Task: estimate the Boltzmann equation in PET-MAD, on a structure that the potential relaxed and DFT didn't result for Sc2CuSe in Cmcm (temperature: 300) (remark: without scattering by electrons; metallic, and in good metals electrons carry most of the heat; the lattice part leaves out scattering by electrons, so may be too high).
Answer: MLIP-based phonon thermal conductivity in the b direction at room temperature from Boltzmann transport theory 4.06 W m⁻¹ K⁻¹ and κL,c(300 K) from MLIP + phonon BTE 9.37 W m⁻¹ K⁻¹